DFT results

When sulvanite-type Cu3TaTe4 is calculated with r²SCAN + SOC, the r2SCAN band gap with spin-orbit coupling is 1.17 eV.
When C6H9BrN4O in P-1, #2 is calculated with r²SCAN + SOC, the r2SCAN band gap with spin-orbit coupling is 3.57 eV.
We ran r²SCAN + SOC on Na3Al(HPO4)(PO4)(OH) in C2/m and found that its r2SCAN band gap with spin-orbit coupling is 5.31 eV.
When C10H10F2O6 in P-1, #2 is calculated with r²SCAN + SOC, the r2SCAN band gap with spin-orbit coupling is 4.90 eV.
When InGaTeSe in P3m1, #156 is calculated with r²SCAN + SOC, the r2SCAN band gap with spin-orbit coupling is 0.25 eV.
When sodium nickel selenide (Na2NiSe2) in Cmc2_1, #36 is calculated with r²SCAN + SOC, the r2SCAN band gap with spin-orbit coupling is 0.69 eV.
We ran r²SCAN + SOC on LaTiO2N in P1, #1 and found that its r2SCAN band gap with spin-orbit coupling is 0.69 eV.
We ran r²SCAN + SOC on YB5O9 in P21/c and found that its r2SCAN band gap with spin-orbit coupling is 6.14 eV.
We ran r²SCAN + SOC on C26H30N4S4 in P-1, #2 and found that its r2SCAN band gap with spin-orbit coupling is 2.06 eV.
When K2InCl4F in P4/mmm is calculated with r²SCAN + SOC, the r2SCAN band gap with spin-orbit coupling is 4.05 eV.
When strontium silver nitride (Sr2AgN) in R-3m, #166 is calculated with r²SCAN + SOC, the r2SCAN band gap with spin-orbit coupling is 0.29 eV.
When C15H14N3O2Pd in P-1, #2 is calculated with r²SCAN + SOC, the r2SCAN band gap with spin-orbit coupling is 1.71 eV.
When rubidium zinc tin telluride (Rb2Zn2SnTe4) in C2/m, #12 is calculated with r²SCAN + SOC, the r2SCAN band gap with spin-orbit coupling is 0.59 eV.
When indium iridium sulfide (InIrS) in Pmn2_1, #31 is calculated with r²SCAN + SOC, the r2SCAN band gap with spin-orbit coupling is 0.32 eV.
We ran r²SCAN + SOC on PdS2O5 in Cmcm and found that its r2SCAN band gap with spin-orbit coupling is 0.88 eV.
We ran r²SCAN + SOC on K3MgH5 in I4/mcm and found that its r2SCAN band gap with spin-orbit coupling is 3.82 eV.
When yttrium scandium selenide (Y2Sc4Se9) in P-3c1, #165 is calculated with r²SCAN + SOC, the r2SCAN band gap with spin-orbit coupling is 1.61 eV.
When (H3O)TcO4 in P1, #1 is calculated with r²SCAN + SOC, the r2SCAN band gap with spin-orbit coupling is 3.60 eV.
We ran r²SCAN + SOC on bismuth copper magnesium sulfide (BiCuMgS3) in P2_1/m, #11 and found that its r2SCAN band gap with spin-orbit coupling is 0.17 eV.
When CsRb3Cd2Ge2 in Pm is calculated with r²SCAN + SOC, the r2SCAN band gap with spin-orbit coupling is 0.42 eV.
We ran r²SCAN + SOC on strontium bismuth copper telluride (SrBiCuTe3) in P2_1/m, #11 and found that its r2SCAN band gap with spin-orbit coupling is 0.12 eV.
We ran r²SCAN + SOC on CsBe2PH2 in Cmcm and found that its r2SCAN band gap with spin-orbit coupling is 2.84 eV.